| compound | symmetry | case | functional | remark | result |
|---|---|---|---|---|---|
| strontium cadmium arsenide (Sr2CdAs2) | Cmc21, #36 | - | r2SCAN+rVV10 and r2SCAN | signs depend on the cell's orientation | piezoelectric coefficient e15 -0.02 C/m²; piezoelectric coefficient e24 -0.30 C/m²; piezoelectric coefficient e31 0.02 C/m²; piezoelectric coefficient e32 -0.48 C/m²; piezoelectric coefficient e33 0.59 C/m² |
| TbOCl | P4/nmm, #129 | - | DFT-r2SCAN | - | pressure dependence ∂νi/∂P of the highest-frequency vibration 4.1 cm-1/GPa; Grüneisen parameter γi of the highest-wavenumber mode 0.62; minimum mode Grüneisen parameter for frequencies at or above 50 cm-1 0.42; K 80 GPa |
| intermetallic CaHfNi2Al4 | Amm2, #38 | - | DFT-r2SCAN | - | interband imaginary permittivity ε″ at 0.5 eV 57; interband imaginary permittivity ε″ at 0.75 eV 32; interband imaginary permittivity ε″ at 1 eV 24; interband imaginary permittivity ε″ at 1.25 eV 34; interband imaginary permittivity ε″ at 1.5 eV 25; interband imaginary permittivity ε″ at 2 eV 22 |
| calcium rhodium zinc germanide (Ca2RhZn3Ge4) | P-4m2, #115 | - | DFT-r2SCAN | - | volume-normalised absorption cross-section of a small spherical particle in water over 400–700 nm 18 μm²/μm³; volume-normalised absorption cross-section of a small spherical particle in water over 700–1350 nm 5.4 μm²/μm³ |
| intermetallic Y2Au2Pb | P42/mnm, #136 | - | DFT-r2SCAN | - | lead electric field gradient (Vzz) 9.11 ×10²¹ V/m²; EFG asymmetry parameter η at the Pb site 0.00 |
| ordered RbGaSi0.5Ge0.5 | P-6m2, #187 | - | DFT-r2SCAN | - | lowest zone-centre optic mode frequency (negative when imaginary) 44.50 1/cm |
| La2PN4 | Pnma, #62 | - | DFT-r2SCAN | - | P–N nearest-neighbor distance 1.62 Å; La–N nearest-neighbor distance 2.42 Å |
| Ge5Te7 | C2/m | - | DFT-PBEsol | - | formation energy from the elements -0.04 eV atom⁻¹ |
| zirconium telluride (ZrTe2) | R-3m, #166 | - | optB86b-vdW | - | volume 31.0 Å3/atom |
| calcium zinc germanide (Ca3Zn4Ge4) | Immm, #71 | - | DFT-r2SCAN | metallic, and in good metals electrons carry most of the heat | Pugh's ductility index (B/G) 1.47; longitudinal wave velocity 4.93 km s⁻¹; S-wave velocity VS 2.94 km s⁻¹; Debye-averaged speed of sound 3.26 km s⁻¹; characteristic Debye temperature Θ 355 K; glass limit of κ_lat 0.81 W m⁻¹ K⁻¹ |
| Fe2RhPt6 | C2/m | - | DFT-r2SCAN | - | ρλ product along the least favorable axis 15.1 ×10⁻¹⁶ Ω m²; degree of transport spin polarisation 43 % |
| intermetallic Cu2NiPt | P4/mmm, #123 | - | DFT-PBEsol | - | lowest zone-centre optic mode frequency (negative when imaginary) 141.5 1/cm |
| ordered Mg0.2Cd0.8Te | R3m, #160 | (11-20) surface, film 9.2 angstroms in thickness | r2SCAN+SOC | doubtful: it includes the strain energy of another functional's geometry | E_surf 0.28 J/m2 |
| CdPb2O2F2 | C2/m, #12 | - | DFT-HSE06 | - | theoretical monolayer energy gap 4.56 eV |
| arsenopyrite-type RuSbTe | P21/c | holes | r2SCAN with spin–orbit coupling | The undoped crystal's own electrons and holes change the coefficient by 10 μV/K or more up to 10¹⁸ per cm³ at 600 K and up to 10¹⁹ at 900 K, and the second set's often at heavier doping and lower temperature too. Those values hang on the gap, and on giving electrons and holes the same relaxation time. r2SCAN usually makes a gap too narrow. HSE06 gives these bands a gap of 1.05 eV | (PF/τ)_max (300 K, abs(S) ≥ 100 μV/K) 6.7 ×10¹⁰ W/(m K² s) |
| intermetallic La3Pt4Sn4 | Immm, #71 | - | DFT-r2SCAN | - | average interband contribution to Im(ε) in the 800–2500 nm range 31 |
| Y2InN | R-3m | - | DFT-r2SCAN | - | average interband contribution to Im(ε) in the 800–2500 nm range 14 |
| Zn2GeSiAs4 | I-4, #82 | - | DFT-r2SCAN | - | strongest infrared line wavenumber 384 1/cm; highest infrared intensity among the vibrational modes 423 km/mol; sum of infrared (IR) band intensities 1304 km/mol; highest polar longitudinal optical phonon frequency 391 1/cm |
| In0.75Ga0.25As0.5625P0.4375/InAs (substrate: InAs(001)) | - | - | HSE06 with spin–orbit coupling | - | conduction band offset ΔEc (positive if lower in In0.75Ga0.25As0.5625P0.4375) -0.216 eV; valence band offset ΔEv (positive if lower in InAs) -0.004 eV; theoretical Eg(In0.75Ga0.25As0.5625P0.4375) 0.520 eV; theoretical Eg(InAs) 0.300 eV |
| bismuth rhodium sulfide (BiRhS2) | P3m1, #156 | - | r2SCAN+rVV10 | - | width of the hyperbolic region 0.48 eV; average interband contribution to Im(ε) in the 800–2500 nm range 17 |
| Ag5InGa2 | Immm | - | DFT-r2SCAN | - | magnitude of e²qQ/h at the Ga site 20.3 MHz; maximum gallium nuclear quadrupole resonance (NQR) frequency 11.4 MHz |
| In2CN2O2 | P-3m1, #164 | - | PBEsol+SOC | - | average electron effective mass 0.41 m_0 |
| C13H10IN3O7 | P-1, #2 | - | r2SCAN+rVV10 | - | theoretical smallest direct gap including spin–orbit coupling (SOC) 1.90 eV |
| Al2O3 (100) (C2/m) deposited on RuAl (110) (Pm-3m) | - | - | r2SCAN+rVV10 | an idealized interface; this method failed its lab check | ion-clamped inverse interfacial capacitance Ci⁻¹ 0.4 m²/F; added EOT (electronic response only) 0.1 Å |